Simulation summary

Ca2Au3Ga (space group Pmm2) / r2SCAN meta-GGA / imaginary part of the interband dielectric function at 0.5 eV: 52 / imaginary part of the interband dielectric function at 0.75 eV: 48 / imaginary part of the interband dielectric function at 1 eV: 32 / imaginary part of the interband dielectric function at 1.25 eV: 25 / imaginary part of the interband dielectric function at 1.5 eV: 13 / imaginary part of the interband dielectric function at 2 eV: 8.3
La2CoAgN (space group P4/mmm) / r2SCAN meta-GGA / imaginary part of the interband dielectric function at 0.5 eV: 33 / imaginary part of the interband dielectric function at 0.75 eV: 28 / imaginary part of the interband dielectric function at 1 eV: 29 / imaginary part of the interband dielectric function at 1.25 eV: 26 / imaginary part of the interband dielectric function at 1.5 eV: 18 / imaginary part of the interband dielectric function at 2 eV: 16
Ti6ZnIn (space group P4/mmm) / r2SCAN meta-GGA / imaginary part of the interband dielectric function at 0.5 eV: 74 / imaginary part of the interband dielectric function at 0.75 eV: 58 / imaginary part of the interband dielectric function at 1 eV: 41 / imaginary part of the interband dielectric function at 1.25 eV: 35 / imaginary part of the interband dielectric function at 1.5 eV: 31 / imaginary part of the interband dielectric function at 2 eV: 22
Ba2AuSe (space group Cmcm) / r²SCAN+rVV10 / imaginary part of the interband dielectric function at 3 eV: 5.1 / imaginary part of the interband dielectric function at 5 eV: 5.0
Sr4Sb3 (space group I-43d) / r²SCAN+rVV10 / imaginary part of the interband dielectric function at 0.5 eV: 33 / imaginary part of the interband dielectric function at 0.75 eV: 7.4 / imaginary part of the interband dielectric function at 1 eV: 7.1 / imaginary part of the interband dielectric function at 1.25 eV: 3.0 / imaginary part of the interband dielectric function at 1.5 eV: 0.99 / imaginary part of the interband dielectric function at 2 eV: 0.14
Nb7P4 (space group C2/m) / r2SCAN meta-GGA / imaginary part of the interband dielectric function at 0.5 eV: 113 / imaginary part of the interband dielectric function at 0.75 eV: 69 / imaginary part of the interband dielectric function at 1 eV: 48 / imaginary part of the interband dielectric function at 1.25 eV: 35 / imaginary part of the interband dielectric function at 1.5 eV: 29 / imaginary part of the interband dielectric function at 2 eV: 23
CuNiTe (space group F-43m) / r2SCAN meta-GGA / imaginary part of the interband dielectric function at 3 eV: 16 / imaginary part of the interband dielectric function at 5 eV: 8.2
Sr2Pt4AgSn3 (space group P-4m2) / r2SCAN meta-GGA / imaginary part of the interband dielectric function at 0.5 eV: 71 / imaginary part of the interband dielectric function at 0.75 eV: 40 / imaginary part of the interband dielectric function at 1 eV: 26 / imaginary part of the interband dielectric function at 1.25 eV: 19 / imaginary part of the interband dielectric function at 1.5 eV: 19 / imaginary part of the interband dielectric function at 2 eV: 9.7
Y3ZnGa2 (space group P-3m1) / r2SCAN meta-GGA / imaginary part of the interband dielectric function at 0.5 eV: 17 / imaginary part of the interband dielectric function at 0.75 eV: 7.2 / imaginary part of the interband dielectric function at 1 eV: 15 / imaginary part of the interband dielectric function at 1.25 eV: 26 / imaginary part of the interband dielectric function at 1.5 eV: 34 / imaginary part of the interband dielectric function at 2 eV: 27
Ta4Ru5Ge (space group P4/mmm) / r2SCAN meta-GGA / imaginary part of the interband dielectric function at 3 eV: 24 / imaginary part of the interband dielectric function at 5 eV: 15
Rh2Zn2B (space group P4/mbm) / r2SCAN meta-GGA / imaginary part of the interband dielectric function at 0.5 eV: 12 / imaginary part of the interband dielectric function at 0.75 eV: 9.0 / imaginary part of the interband dielectric function at 1 eV: 10 / imaginary part of the interband dielectric function at 1.25 eV: 16 / imaginary part of the interband dielectric function at 1.5 eV: 13 / imaginary part of the interband dielectric function at 2 eV: 13
YMgPd4Ga2 (space group P4/mmm) / r2SCAN meta-GGA / imaginary part of the interband dielectric function at 3 eV: 8.2 / imaginary part of the interband dielectric function at 5 eV: 6.2
Ba6Sn2Ge (space group P-62m) / r2SCAN meta-GGA / imaginary part of the interband dielectric function at 3 eV: 11 / imaginary part of the interband dielectric function at 5 eV: 4.1
BaMg5Si2 (space group Immm) / r2SCAN meta-GGA / imaginary part of the interband dielectric function at 0.5 eV: 29 / imaginary part of the interband dielectric function at 0.75 eV: 23 / imaginary part of the interband dielectric function at 1 eV: 23 / imaginary part of the interband dielectric function at 1.25 eV: 21 / imaginary part of the interband dielectric function at 1.5 eV: 20 / imaginary part of the interband dielectric function at 2 eV: 25
Ti5NbSb2 (space group P-4m2) / r2SCAN meta-GGA / imaginary part of the interband dielectric function at 3 eV: 13 / imaginary part of the interband dielectric function at 5 eV: 7.9
ZrCrSi (space group I4/mmm) / r2SCAN meta-GGA / imaginary part of the interband dielectric function at 3 eV: 13 / imaginary part of the interband dielectric function at 5 eV: 9.4
Ba2Au3Sb (space group Fmmm) / r2SCAN meta-GGA / imaginary part of the interband dielectric function at 3 eV: 7.3 / imaginary part of the interband dielectric function at 5 eV: 7.2
TiPd2Cu (space group I4/mmm) / r2SCAN meta-GGA / imaginary part of the interband dielectric function at 0.5 eV: 3.7 / imaginary part of the interband dielectric function at 0.75 eV: 8.7 / imaginary part of the interband dielectric function at 1 eV: 21 / imaginary part of the interband dielectric function at 1.25 eV: 33 / imaginary part of the interband dielectric function at 1.5 eV: 34 / imaginary part of the interband dielectric function at 2 eV: 26
CaNi2Zn10 (space group Fmmm) / r2SCAN meta-GGA / imaginary part of the interband dielectric function at 0.5 eV: 139 / imaginary part of the interband dielectric function at 0.75 eV: 77 / imaginary part of the interband dielectric function at 1 eV: 42 / imaginary part of the interband dielectric function at 1.25 eV: 26 / imaginary part of the interband dielectric function at 1.5 eV: 20 / imaginary part of the interband dielectric function at 2 eV: 21
Ag4In (space group Fdd2) / r2SCAN meta-GGA / imaginary part of the interband dielectric function at 0.5 eV: 75 / imaginary part of the interband dielectric function at 0.75 eV: 55 / imaginary part of the interband dielectric function at 1 eV: 53 / imaginary part of the interband dielectric function at 1.25 eV: 29 / imaginary part of the interband dielectric function at 1.5 eV: 19 / imaginary part of the interband dielectric function at 2 eV: 17
Pd2Cu2P (space group Ccc2) / r2SCAN meta-GGA / imaginary part of the interband dielectric function at 0.5 eV: 45 / imaginary part of the interband dielectric function at 0.75 eV: 40 / imaginary part of the interband dielectric function at 1 eV: 28 / imaginary part of the interband dielectric function at 1.25 eV: 21 / imaginary part of the interband dielectric function at 1.5 eV: 14 / imaginary part of the interband dielectric function at 2 eV: 18
Nb4SnC2As (space group P-6m2) / r2SCAN meta-GGA / imaginary part of the interband dielectric function at 3 eV: 14 / imaginary part of the interband dielectric function at 5 eV: 12
ScAlSn (space group Cmcm) / r2SCAN meta-GGA / imaginary part of the interband dielectric function at 3 eV: 14 / imaginary part of the interband dielectric function at 5 eV: 12
Sc5Zn24 (space group I-43m) / r2SCAN meta-GGA / imaginary part of the interband dielectric function at 0.5 eV: 117 / imaginary part of the interband dielectric function at 0.75 eV: 64 / imaginary part of the interband dielectric function at 1 eV: 53 / imaginary part of the interband dielectric function at 1.25 eV: 41 / imaginary part of the interband dielectric function at 1.5 eV: 34 / imaginary part of the interband dielectric function at 2 eV: 24
SrPd2InGa (space group P4/nmm) / r2SCAN meta-GGA / imaginary part of the interband dielectric function at 3 eV: 5.6 / imaginary part of the interband dielectric function at 5 eV: 5.2
LaPt3Ge (space group I4mm) / r2SCAN meta-GGA / imaginary part of the interband dielectric function at 0.5 eV: 46 / imaginary part of the interband dielectric function at 0.75 eV: 41 / imaginary part of the interband dielectric function at 1 eV: 38 / imaginary part of the interband dielectric function at 1.25 eV: 37 / imaginary part of the interband dielectric function at 1.5 eV: 27 / imaginary part of the interband dielectric function at 2 eV: 19
FeRh4CuAl2 (space group P4/mmm) / r2SCAN meta-GGA / imaginary part of the interband dielectric function at 3 eV: 17 / imaginary part of the interband dielectric function at 5 eV: 5.2
Ca2SbS (space group R-3m) / r²SCAN+rVV10 / imaginary part of the interband dielectric function at 3 eV: 3.2 / imaginary part of the interband dielectric function at 5 eV: 6.2
InSn2Bi (space group P4/mmm) / r²SCAN+rVV10 / imaginary part of the interband dielectric function at 0.5 eV: 112 / imaginary part of the interband dielectric function at 0.75 eV: 57 / imaginary part of the interband dielectric function at 1 eV: 42 / imaginary part of the interband dielectric function at 1.25 eV: 33 / imaginary part of the interband dielectric function at 1.5 eV: 27 / imaginary part of the interband dielectric function at 2 eV: 19
Rh3In3Sn (space group R-3m) / r2SCAN meta-GGA / imaginary part of the interband dielectric function at 0.5 eV: 77 / imaginary part of the interband dielectric function at 0.75 eV: 58 / imaginary part of the interband dielectric function at 1 eV: 18 / imaginary part of the interband dielectric function at 1.25 eV: 12 / imaginary part of the interband dielectric function at 1.5 eV: 13 / imaginary part of the interband dielectric function at 2 eV: 13
HfNi4Ag (space group F-43m) / r2SCAN meta-GGA / imaginary part of the interband dielectric function at 3 eV: 13 / imaginary part of the interband dielectric function at 5 eV: 9.5
TiNbZnIn (space group Pmmm) / r2SCAN meta-GGA / imaginary part of the interband dielectric function at 0.5 eV: 63 / imaginary part of the interband dielectric function at 0.75 eV: 39 / imaginary part of the interband dielectric function at 1 eV: 30 / imaginary part of the interband dielectric function at 1.25 eV: 25 / imaginary part of the interband dielectric function at 1.5 eV: 21 / imaginary part of the interband dielectric function at 2 eV: 17